First-principles data

Calculations on monoclinic Na3BP2 (P21/c) with r²SCAN yield a cell volume V (Z = 4) of 547.4 Å³.

With GGA-PBE, we obtain for rock-salt lanthanum monosulfide (Fm-3m) a volume of the unit cell (8 atoms) of 206.0 Å³.

Calculations on Ni4GeSi3 (R3) with PET-OMat-S (machine-learned potential) yield a cell volume (hexagonal axes) of 284.9 Å³ and a number of formula units Z of 3.

Calculations on perovskite cesium cadmium fluoride with GGA-PBE yield a cell volume V of 94.90 Å³ and a number of formula units Z of 1.

With RPBE, we obtain for cubic TaMnCoAl (F-43m) a volume of the unit cell (16 atoms) of 213.5 Å³.

With r²SCAN, we obtain for monoclinic MoNi3Pt2 (C2/m) a conventional cell volume of 309.4 Å³ and a number of formula units Z of 4.

With GGA-PBE, we obtain for trigonal Co10NiPd (P3m1) a unit-cell volume (Z = 1) of 135.7 Å³.

With rVV10, we obtain for monoclinic bismuth selenochloride (P21/m) a volume of the conventional unit cell of 182.0 Å³ and a number of atoms in the cell of 6.